When Sr2Au (Pnnm, No. 58) is calculated with r2SCAN+SOC, the unit cell volume is 248.2 Å³ and the number of formula units Z is 2. When TaW7 (C2/m, No. 12) is calculated with EAM (force field), the unit cell volume (Z = 2) is 257.1 Å³ and the volume per atom is 16.07 Å³. When Ga4TeSe5 (P1, No. 1) is calculated with HSE, the unit cell volume is 264.3 Å³, the number of formula units Z is 1 and the volume per atom is 26.43 Å³. We ran r²SCAN on TiNbC2 (P6_3/mmc, No. 194) and found that its unit cell volume (16 atoms) is 173.4 Å³ and its volume per atom is 10.84 Å³. When SbSeS (C2/m, No. 12) is calculated with optB88-vdW, the unit cell volume (Z = 8) is 620.3 Å³. We ran optB86b-vdW on W3As4Se12 (P31m, No. 157) and found that its unit cell volume is 457.3 Å³ and its number of atoms in the cell is 19. When magnesium selenide (P-43m, No. 215) is calculated with r2SCAN+rVV10, the unit cell volume (Z = 4) is 227.3 Å³. We ran r²SCAN on LuYAl2O6 (Pmn2_1, No. 31) and found that its unit cell volume is 201.0 Å³, its number of atoms in the cell is 20 and its volume per atom is 10.05 Å³.